Fe₂CoNi (P2/m, No. 10)
functional: DFT-PBEsol
cell volume V: 43.47 Å³
number of formula units Z: 1

fluorite-type LaH₂ (Fm-3m, No. 225)
functional: WC
unit cell volume (Z = 4): 175.1 Å³

CsBrF (I4/mmm, No. 139)
functional: PET-MAD-S 1.6 (machine-learned potential)
conventional cell volume: 372.4 Å³
number of atoms in the cell: 12

Li2Sr3Zn2P4 (P-3m1)
functional: DFT (r2SCAN)
unit cell volume: 235.2 Å³
number of atoms in the cell: 11
volume per atom: 21.38 Å³

C₂Cl₄N₃Bi (Cmcm, No. 63)
functional: r2SCAN+D3(BJ)
unit cell volume (40 atoms): 815.1 Å³

TlMnAlF₆ (Imma, No. 74)
functional: r2SCAN+U
volume of the unit cell (36 atoms): 524.9 Å³

CsCuWSe4 (Pma2)
functional: r2SCAN+rVV10
unit cell volume (14 atoms): 471.9 Å³

Mg2Zn3S3Se2 (R3m)
functional: PET-MAD-S 1.6 (machine-learned potential)
cell volume V (hexagonal axes): 661.9 Å³
number of formula units Z: 3

ZnSnS (P21)
functional: r2SCAN+rVV10
unit cell volume (78 atoms): 1930 Å³
volume per atom: 24.75 Å³

SnSi₄C (Imm2, No. 44)
functional: PET-OMat-S (machine-learned potential)
volume of the unit cell (12 atoms): 225.5 Å³
volume per atom: 18.79 Å³

Sc8GaSn2 (C2/m)
functional: DFT (r2SCAN)
unit cell volume: 511.1 Å³
number of atoms in the cell: 22
volume per atom: 23.23 Å³

In₂Sb₂Te₃SSe₂ (Pm, No. 6)
functional: r2SCAN+D3(BJ)
volume of the conventional unit cell: 323.1 Å³
number of formula units Z: 1

NaLiNb₂S₄ (P-3m1, No. 164)
functional: DFT (r2SCAN)
unit-cell volume: 135.0 Å³
number of atoms in the cell: 8
volume per atom: 16.88 Å³

FeSc₂AlO₆ (P-6m2, No. 187)
functional: r2SCAN+U
unit cell volume (Z = 1): 108.2 Å³

BaSn (Cmcm, No. 63)
functional: mBEEF
conventional cell volume: 319.6 Å³
number of atoms in the cell: 8
volume per atom: 39.95 Å³

CoCu₅Sn₆ (R-3, No. 148)
functional: PET-OMat-S (machine-learned potential)
unit cell volume (hexagonal axes): 679.8 Å³
number of formula units Z: 3

ZnGa₂Se₄ (Aem2, No. 39)
functional: PET-OMat-S (machine-learned potential)
volume of the unit cell: 704.4 Å³
number of formula units Z: 4
volume per atom: 25.16 Å³

cubic CsTaO₃
functional: PET-OMat-S (machine-learned potential)
unit cell volume: 71.05 Å³
number of formula units Z: 1

Tl₂MnBr₂Cl₄ (I4/mmm, No. 139)
functional: DFT (LDA)
unit cell volume (Z = 2): 425.7 Å³

K2B2S7 (C2/c)
functional: DFT (r2SCAN)
unit cell volume (Z = 4): 1012 Å³

MnFeNi (Pmmm, No. 47)
functional: MEAM (force field)
unit cell volume (Z = 2): 70.70 Å³
volume per atom: 11.78 Å³

HgZn₅S₄Te₂ (Cm, No. 8)
functional: PET-MAD-S 1.6 (machine-learned potential)
unit-cell volume (Z = 2): 562.7 Å³
volume per atom: 23.44 Å³

TaW₂Mo (C2/c, No. 15)
functional: PET-OMat-S (machine-learned potential)
cell volume V: 264.0 Å³
number of atoms in the cell: 16

KNaLi2S2 (P4mm)
functional: WC
conventional cell volume: 117.6 Å³
number of formula units Z: 1